| Formula | Symmetry | Case | Functional | Average DOS within approximately ±0.4 eV of the Fermi level [states/eV per atom] |
|---|---|---|---|---|
| tetragonal Sn3Sb2As | I4/mmm | V_Sn⁰ (next to 1 As and 5 Sb), 30-atom cell | HSE03 | 0.428 |
| monoclinic ordered InAs0.5Sb0.5 | C2/m | - | DFT-LDA | 0.497 |